| Compound | Space group | Functional | Result |
|---|---|---|---|
| In2BiSb3 | P-6m2 | LDA | volume of the conventional unit cell 164.3 Å³; number of formula units Z 1 |
| ordered SnS0.5Se0.25Te0.25 | C2/m | PBEsol | volume of the conventional unit cell (16 atoms) 414.6 Å³; volume per atom 25.91 Å³ |
| rhombohedral As | - | PBEsol | volume of the conventional unit cell (hexagonal axes) 125.2 Å³; number of atoms in the cell 6; volume per atom 20.86 Å³ |
| Ge2PtS6 | C2/m | rVV10 | volume of the conventional unit cell (18 atoms) 363.0 Å³; volume per atom 20.16 Å³ |
| Co2TlS2 | I4/mmm | PBEsol | volume of the conventional unit cell 168.8 Å³; number of formula units Z 2; volume per atom 16.88 Å³ |
| Ba2Mg6In | C2/m | PET-OMat-S (machine-learned potential) | volume of the conventional unit cell (18 atoms) 548.0 Å³ |
| Sc3Si | Cmcm | r2SCAN | volume of the conventional unit cell (16 atoms) 350.6 Å³ |
| Bi6S2Se2Te5 | C2/m | rev-vdW-DF2 | volume of the conventional unit cell 963.3 Å³; number of formula units Z 2; volume per atom 32.11 Å³ |
| Zr2Cl | P-3m1 | r2SCAN | volume of the conventional unit cell (Z = 1) 62.58 Å³; volume per atom 20.86 Å³ |
| YSi | Pm-3m | SevenNet-0 (machine-learned potential) | volume of the conventional unit cell (2 atoms) 44.75 Å³ |
| MnCoNi2 | Pmmm | SevenNet-0 (machine-learned potential) | volume of the conventional unit cell 44.46 Å³; number of atoms in the cell 4 |
| Cs3Ca2US6 | C2/m | r2SCAN+rVV10 | volume of the conventional unit cell 700.1 Å³; number of formula units Z 2 |